Simulation summary

the magnesium nickel phosphide Mg2Ni9P3 (C2/c, No. 15) was studied in DFT (r2SCAN), where its average QTAIM atomic volume of Mg equals 5.2 Å3, its average QTAIM atomic volume of Ni equals 12.0 Å3 and its average QTAIM atomic volume of P equals 13.8 Å3.